Simulation summary

Crystal & Symmetry & Theory & Result \\
\hline
Br3Cl & P-1 & r²SCAN+rVV10 & unit-cell volume 255.0 Å³; number of formula units Z 2 \\
TiW₂N₃ & P6̄m2 & DFT (r2SCAN) & volume of the unit cell (Z = 1) 60.01 Å³ \\
chalcopyrite AgAlTe₂ & - & r²SCAN+rVV10 & volume of the conventional unit cell (16 atoms) 483.7 Å³; volume per atom 30.23 Å³ \\
GdNiO₂ & C2/m & hybrid DFT (HSE06) & volume of the unit cell 128.9 Å³; number of atoms in the cell 8; volume per atom 16.11 Å³ \\
Rb₂GeBr₆ & Fm3̄m & r²SCAN+rVV10 & unit-cell volume 1120 Å³; number of formula units Z 4; volume per atom 31.11 Å³ \\
Sc₄O & Cmce & DFT (r2SCAN) & cell volume 387.0 Å³; number of formula units Z 4 \\
La₂Co₂Al & P4/mbm & DFT (PBE) & unit cell volume 208.6 Å³; number of formula units Z 2; volume per atom 20.86 Å³ \\
AgIn₂N & P4/mmm & PBE+D3(BJ) & unit cell volume 99.30 Å³; number of formula units Z 1; volume per atom 24.82 Å³ \\
V2Re2S3Te5 & P3m1 & rVV10 & unit cell volume (12 atoms) 277.2 Å³ \\
LaAl6 & P4/nbm & DFT (PBEsol) & cell volume 283.1 Å³; number of atoms in the cell 14; volume per atom 20.22 Å³ \\
TiRu₂PtAl₂ & Cmmm & DFT (r2SCAN) & unit cell volume 167.0 Å³; number of atoms in the cell 12; volume per atom 13.92 Å³ \\
AgZnGaAs₂ & P2/m & DFT (PBE) & unit-cell volume 101.5 Å³; number of atoms in the cell 5; volume per atom 20.31 Å³ \\
Mn₈Si₂B₃ & Pmmn & DFT (r2SCAN) & volume of the conventional unit cell 281.6 Å³; number of formula units Z 2 \\
B11 TiAu & - & TM & cell volume 66.41 Å³; number of formula units Z 2; volume per atom 16.60 Å³ \\
TiRu₄Zn₂Ge & P4/mmm & optB88-vdW & unit cell volume 112.5 Å³; number of atoms in the cell 8 \\
NiCu₂ & C2/m & DFT (PBE) & conventional cell volume (12 atoms) 138.5 Å³; volume per atom 11.55 Å³ \\
MgSiO₃ & Pmma & rev-vdW-DF2 & volume of the conventional unit cell 110.8 Å³; number of atoms in the cell 10; volume per atom 11.08 Å³ \\
InGa₃AlSb₅ & Imm2 & DFT (PBE) & cell volume V (20 atoms) 626.9 Å³ \\
Hf4Si3Ge & Pmm2 & DFT (r2SCAN) & volume of the unit cell (8 atoms) 161.8 Å³; volume per atom 20.22 Å³ \\
Ba₅Fe₃F₁₉ & I4/m & r²SCAN+U & cell volume 1697 Å³; number of formula units Z 4; volume per atom 15.71 Å³ \\
CoTi₂Se₄ & C2/m & DFT (r2SCAN) & volume of the conventional unit cell 265.6 Å³; number of atoms in the cell 14 \\
Au₂SnO₄ & I4̄m2 & r²SCAN+rVV10 & unit cell volume 232.5 Å³; number of atoms in the cell 14 \\
SrCaTi2O6 & I-42m & MACE-MPA-0 (machine-learned potential) & unit-cell volume 237.6 Å³; number of atoms in the cell 20 \\
monoclinic ScOF & - & DFT (r2SCAN) & volume of the conventional unit cell 137.0 Å³; number of atoms in the cell 12 \\
AgGa₃P₂Se₂ & P4̄m2 & PET-OMAD-S (machine-learned potential) & unit cell volume 177.0 Å³; number of formula units Z 1 \\
C₁₂H₈Cl₂N₄Pd & P2₁/c & r²SCAN+rVV10 & unit cell volume 679.3 Å³; number of formula units Z 2 \\
In₄Al₂B₂Sb₃As₅ & Pm & PET-OMAD-S+D3(BJ) (machine-learned potential) & cell volume (Z = 1) 383.7 Å³ \\
VMn₂Co & Fm3̄m & DFT (r2SCAN) & unit cell volume (16 atoms) 199.7 Å³ \\
Ti6PNS13 & R3 & HSE06+D3 & unit cell volume (hexagonal axes) 1208 Å³; number of formula units Z 3; volume per atom 19.17 Å³ \\
BaCa₃Mg₈N₈ & C2/m & DFT (r2SCAN) & unit-cell volume 554.0 Å³; number of formula units Z 2 \\
Ga₆Al₂NP₇ & Pm & MACE-MPA-0+D3(BJ) (machine-learned potential) & unit cell volume 303.2 Å³; number of formula units Z 1; volume per atom 18.95 Å³ \\
Rh2In3 & P-3m1 & SCAN+rVV10 & cell volume (Z = 1) 94.02 Å³ \\